First-principles data

compound & method & remark & electron barrier from the lower sheet into the upper [eV] \\
\hline
GeH/MoSSe heterobilayer & r2SCAN+rVV10 with HSE06 band edges & - & 0.488 \\
MoTeS on WSeTe & r2SCAN+rVV10 with HSE06 band edges & unreliable, as it has next to no gap & -1.29 \\
GaS/Sb$_{2}$Te$_{2}$Se heterobilayer & r2SCAN+rVV10 with HSE06 band edges & - & 0.922 \\
ScOBr/GeSe heterobilayer & r2SCAN+rVV10 with HSE06 band edges & - & -0.117 \\